Simulation summary

NaInSe2 (I-42d) | derived from perturbation theory for the dielectric response (r²SCAN) | largest principal refractive index 2.22 | average transverse effective charge of indium 2.75 e
Na₂In₂GeSe₆ (Cc) | derived from perturbation theory for the dielectric response (r²SCAN) | largest principal refractive index 2.39 | average transverse effective charge of indium 2.62 e